Calculated properties

Formula & Symmetry & Theory & Result \\
\hline
Fe9Ti3Si4 & P4/mmm & r2SCAN & volume of the conventional unit cell (16 atoms) 177.4 Å³ \\
NbRu11 & R32 & PET-MAD-S 1.6 (machine-learned potential) & unit cell volume (hexagonal axes, Z = 3) 499.4 Å³ \\